First-principles data

r2SCAN with HSE06 band edges gives a H interstitial in orthorhombic BaCu2Se2 a zero phonon line (hole capture at charge -1) of 0.86 eV, a relaxation energy (hole capture at charge -1) of 0.30 eV, a classical barrier to nonradiative capture (hole capture at charge -1) of 0.26 eV and an emission peak if radiative (hole capture at charge -1) of 0.56 eV. r²SCAN predicts that CoIrP (space group F-43m) has a colour CIELAB (L*) of 79, a colour CIELAB (a*) of -1, a colour CIELAB (b*) of 12 and a colour CIELAB (C*) of 12. r²SCAN gives CuCo5S8 (space group F-43m) an interband ε2 (0.5 eV) of 23, an interband ε2 (0.75 eV) of 18, an interband ε2 (1 eV) of 21, an interband ε2 (1.25 eV) of 12, an interband ε2 (1.5 eV) of 11 and an interband ε2 (2 eV) of 13. r2SCAN+rVV10 predicts that the C13H14Cl2N2Zn(10-1) surface (space group P21/m) (terminated by 2 H over 2 H (out of C3H4Cl), Cl, 2 C, C3H2Cl (out of C3H4Cl), ZnC2H2, C2H, H, 2 C and C2N2H4) has an outer atoms move out from slab middle (H) of 0.12 Å. r²SCAN predicts that MgGaSb (space group Pnma) has a resistivity times mean free path along worst axis of 192 ×10⁻¹⁶ Ω m². r²SCAN gives Ni4Rh3Zn (space group I4/mmm) an electrons per atom (filled shells, Ni 3d) of 8.8, a band centre from the Fermi level (filled shells, Ni 3d) of -2.15 eV, an electrons per atom (filled shells, Rh 4d) of 8.4, a band centre from the Fermi level (filled shells, Rh 4d) of -2.96 eV, an electrons per atom (filled shells, Zn 3d) of 10 and a band centre from the Fermi level (filled shells, Zn 3d) of -7.20 eV. r²SCAN predicts that TaNbO5 (space group Pnma) has an elastic constant (C44) of 57.8 GPa, an elastic constant (C55) of 35.5 GPa and an elastic constant (C66) of 31.1 GPa. r²SCAN predicts that Rb2Cd2TeO6 (space group C2/m) has a field gradient Vzz (Rb) of -10.6 ×10²¹ V/m², a field gradient's asymmetry (Rb) of 0.37, a quadrupole coupling size (Rb) of 34.1 MHz, a highest NQR line (Rb) of 17.5 MHz, a field gradient Vzz (Cd) of 8.98 ×10²¹ V/m² and a field gradient's asymmetry (Cd) of 0.18. r2SCAN+U predicts that FrNiInF6 (space group Imma) has a Neel temperature of 16 K, a mean field temperature of 53 K, a Curie Weiss temperature of -53 K, a magnon bandwidth of 14 meV, a fastest magnon speed of 7.6 km/s and a slowest magnon speed of 1.8 km/s. r2SCAN with HSE06 band edges predicts that N on O's site in Na3AgO2 (space group Ibam) (in the growth that favours it most) has a formation energy with Fermi level in mid gap of 3.81 eV. r²SCAN gives Ca3Au4In2Ga2 (space group P-3m1) an elastic constant (C11) of 115 GPa, an elastic constant (C12) of 54.7 GPa, an elastic constant (C13) of 46.8 GPa, an elastic constant (C33) of 65.4 GPa, an elastic constant (C44) of 20.7 GPa and an elastic constant (C14) of 1.9 GPa. r²SCAN predicts that TlAc2PuO8 (space group P2/m) has a sizes of spin moments (with spin-orbit coupling, Pu) of 1.05 μB.